Ti9Zn3CN2 (#164) / HSE06 / cell volume V: 205.9 Å³ / number of formula units Z: 1
NbNi4Ag (F-43m) / PBEsol / cell volume V (24 atoms): 293.9 Å³
Li4Ni3GaGe2 (#166) / r²SCAN / cell volume V (hexagonal axes, 30 atoms): 360.3 Å³
half-Heusler NbCoSb / vdW-DF2 / cell volume V: 233.4 Å³ / number of formula units Z: 4
ScAlO3 (#11) / PBEsol / cell volume V (Z = 2): 118.5 Å³ / volume per atom: 11.85 Å³
C4H4Br2 (#2) / rVV10 / cell volume V (20 atoms): 281.2 Å³
half-Heusler VNiSb / r²SCAN / cell volume V: 202.0 Å³ / number of atoms in the cell: 12
Pd5TlAs (P4/mmm) / r²SCAN+rVV10 / cell volume V (Z = 1): 114.0 Å³ / volume per atom: 16.28 Å³
In2Ga2P3As (#35) / PET-OMAD-S (machine-learned potential) / cell volume V: 373.1 Å³ / number of formula units Z: 2
Cs2KMoBr6 (Fm-3m) / r²SCAN / cell volume V (40 atoms): 1486 Å³
BaLuIn2 (#123) / PET-OMAD-S (machine-learned potential) / cell volume V (4 atoms): 118.3 Å³
Li2CdSnS4 (#121) / PBEsol+D3 / cell volume V: 346.8 Å³ / number of formula units Z: 2
PuBr2Cl3 (Cm) / r²SCAN+rVV10 / cell volume V: 367.1 Å³ / number of atoms in the cell: 12 / volume per atom: 30.59 Å³
SiGe (#186) / LDA / cell volume V: 246.7 Å³ / number of atoms in the cell: 12
ScReAl (Imma) / r²SCAN / cell volume V: 205.0 Å³ / number of atoms in the cell: 12
MgIrZn2 (#139) / MACE-MPA-0 (machine-learned potential) / cell volume V: 119.0 Å³ / number of formula units Z: 2 / volume per atom: 14.87 Å³